When Cs2CrCl2F4 in I4/mmm is calculated with r2SCAN+U+rVV10, the c-axis electron effective mass is 40 m₀.
We ran r2SCAN+rVV10 on Cs2KYAs2 in Ibam and found that its c-axis electron effective mass is 0.31 m₀, its electron effective mass me* along the a direction is 0.39 m₀ and its electron effective mass along [010] is 0.56 m₀.
We ran r2SCAN on K3YIn2O6 in C2/m and found that its electron effective mass me* along the a direction is 0.34 m₀, its electron effective mass along [010] is 0.34 m₀ and its me* (⊥ ab) is 0.48 m₀.
We ran r2SCAN+rVV10 on Ba2Mg2As3 in C2/m and found that its electron effective mass along [010] is 0.33 m₀, its electron effective mass at 11° from [101] is 0.56 m₀ and its electron effective mass at 10° from [10−1] is 4.8 m₀.
We ran r2SCAN+rVV10 on BaSnS2 in P2_1/m and found that its me* (4° from [100]) is 0.54 m₀, its electron effective mass along [010] is 0.75 m₀ and its electron effective mass at 4° from the normal to the ab plane is 2.5 m₀.
When Tl2CoGeO6 in R3 is calculated with r2SCAN+U, the electron effective mass in the ab plane is 0.20 m₀ and the c-axis electron effective mass is 0.23 m₀.